DFT results

| Compound | Symmetry | Case | expt. | Method | Remark | Calculated energy gap [eV] |
|---|---|---|---|---|---|---|
| SrAu2GeO4 | I222 | -3% uniaxial strain along [010] | - | PBEsol | doubtful: the gap is so narrow that the bands may be crossed or inverted | 0.09 |
| K$_6$O$_3$F | P2$_1$/m, no. 11 | - | - | HSE06 | - | 0.00 |
| Ni$_4$In$_3$Sn$_2$Sb | P3m1, no. 156 | -3.6% biaxial strain in the (0001) plane, other dimensions held | - | r²SCAN-L | - | 0.00 |
| Co$_3$Pd$_2$Cu$_4$H$_5$ | I4/mmm, no. 139 | - | - | r2SCAN | - | 0.00 |
| Ca$_5$Co$_2$Sc$_2$O$_{12}$ | C2, no. 5 | - | - | r²SCAN+U | - | 1.90 |
| Sc$_2$C$_3$N$_6$ | R-3c, no. 167 | at 2.5 GPa | - | M06-HF | - | 10.63 |
| SnBi$_4$S$_7$ | P-3m1, no. 164 | - | - | vdW-DF2 | - | 0.69 |
| CoSO3·5H2O | P1 | - | - | HSE06 | - | 4.89 |
| (100) MnCo surface | Pmma, no. 51 | 9.7 Å film | - | r2SCAN | - | 0.00 |
| C$_6$H$_2$Cl$_3$NO$_2$ | P-1, no. 2 | - | - | HSE06 | - | 3.48 |
| Sn4TeSe3 | Pm | - | - | r²SCAN+rVV10 | - | 0.71 |
| TiGeTe4 | Cmc21 | - | - | HSE06 | - | 0.65 |
| 9R-ZnS | R3m | - | ZnS (cubic, F-43m): band gap = 3.68 eV (298 K) | HSE06 | - | 3.42 |
| Li$_2$CdGeTe$_4$ | I-42m, no. 121 | - | - | HSE06 | - | 1.53 |
| MnPd$_{15}$Sb$_4$ | P4/mmm, no. 123 | - | - | r2SCAN | - | 0.00 |
| CaSbS3 | R-3 | - | - | N12 | - | 1.65 |